According to r²SCAN, La2CuZn2 (C2/m) has an interband part of Im ε(ω) at a photon energy of 3 eV of 8.1 and an interband part of Im ε(ω) at a photon energy of 5 eV of 5.3.

According to r2SCAN+rVV10 shifted to the HSE06 gap, monoclinic C10H6N8 (P21/c) has a direct absorption edge (α = 1 μm⁻¹) of 3.06 eV, a calculated optical absorption onset relative to Eg of 0.27 eV, a direct absorption edge (α = 10 μm⁻¹) of 4.17 eV, an α_direct at λ = 589 nm of 0.00 per μm and an ideal solar cell efficiency η (thickness L = 0.5 μm, direct absorption) of 4.4 %.

According to r2SCAN+rVV10, rhombohedral Bi14S8Te13 (R3) has a shear modulus μ of 19 GPa and a Young's modulus E of 46 GPa.

At the r²SCAN level, tetragonal Mg2Zr (I4/mmm) shows an incompressibility of 58 GPa.

At the r2SCAN+rVV10 level, orthorhombic AlHSe2 (Pma2) shows an E(VB) − E(VB−1) of 0.00 eV.

According to r2SCAN+rVV10, SrCaRhGa (R3m) has an unscreened Drude plasma frequency ħω_p of 4.03 eV, a smallest eigenvalue of the unscreened plasma frequency tensor of 3.47 eV, a lowest bulk plasmon energy of 5.86 eV, a −ε′/ε″ (633 nm) of 0.41, a solar absorptivity of the opaque material of 39 % and a daylight transmittance of a 10 nm film of 43 %.

At the HSE06+BSE level, hexagonal CCaFO3Rb (P-6m2) shows a binding energy of the lowest Q = 0 exciton of 2.037 eV and a RI at 589 nm (incl. excitons) of 1.660.

According to r2SCAN with HSE06 band edges, an Au/AlGaAs2(110) stack (remark: this method failed a lab check: a barrier's change between two contacts on one III–V crystal; this method failed a lab check: a barrier's change between two nitrides or other such compounds on Si or Ge) has an n-type SBH of 1.13 eV and a p-type SBH of 0.60 eV.

According to r²SCAN, Zr3Te (I-4) (at 300 K) has a median mean free path of heat carriers of 39 nm, a thermal-conductivity-weighted median phonon group velocity of 2.3 km s⁻¹ and a median relaxation time τ of the heat carriers of 15 ps.

At the r2SCAN+rVV10 level, LaOS(201) covered by HfSe3(001) shows a work of separation of 0.27 J m-2, a shortest interatomic distance across the interface of 3.12 Å and an interfacial dipole energy of 0.36 eV.

According to PBE0+SOC, orthorhombic AsGa3PSb (C2221) has a calculated smallest direct gap of 1.814 eV.

At the r²SCAN level, Sb-121 Mossbauer data on tetragonal Ag4SbSn (P4mm) shows a chemical isomer shift of antimony with respect to InSb of -1.59 mm/s, a signed quadrupole coupling constant (QCC) of Sb of 1.73 mm/s, a main component Vzz of the EFG tensor at Sb of -3.96 ×10²¹ V/m² and an EFG asymmetry (Sb) of 0.01.

According to r2SCAN+rVV10, Y6Sb3TeSe2 (C2/m) has a Drude plasma frequency of 3.88 eV, a root-mean-square Fermi velocity of 6.66 ×10⁵ m/s, a ρλ of 22.7 ×10⁻¹⁶ Ω m², a plasma frequency along the direction where it is lowest of 3.61 eV, a largest principal value of ωp of 4.27 eV and a figure of merit ρλ along the optimal transport axis of 19.5 ×10⁻¹⁶ Ω m².

At the r²SCAN level, RuPt2 (Immm) shows a DOS at EF with SOC of 1.20 per eV per atom and an E_coh (SOC) of 5.44 eV atom⁻¹.

At the r2SCAN+rVV10 level, orthorhombic AsAuS (Pca21) shows an energy separation to the next conduction band at the CBM of 0.39 eV, a minimum splitting between the top two valence bands near the VBM of 0.46 eV, a lowest hole effective mass in any crystal direction of 0.34 m0, a largest principal effective mass of holes of 1.63 m0, an abs(Ev↑ − Ev↓) of 0.00 eV and an energy separation between the highest and second-highest valence bands at the VBM k-point of 0.85 eV.

At the r²SCAN level, tetragonal La2Rh4Sb3Sc (P-4m2) shows a Drude plasma frequency of 2.48 eV, a root-mean-square Fermi velocity of 2.77 ×10⁵ m/s, a ρλ of 25.8 ×10⁻¹⁶ Ω m², a plasma frequency along the direction where it is lowest of 2.18 eV, a largest principal value of ωp of 2.62 eV and a figure of merit ρλ along the optimal transport axis of 21.0 ×10⁻¹⁶ Ω m².